r2SCAN+rVV10 gives Rb2(N3)I (I4/mmm, no. 139) an enthalpy of formation of -0.74 eV atom⁻¹. r2SCAN+U+rVV10 gives MgMn3NCl5 (P-1, no. 2) a site magnetic moment (max.) of 4.05 μB, a Js of 0.00 T and a min(E_non-FM) − EFM of -169.5 meV per magnetic atom.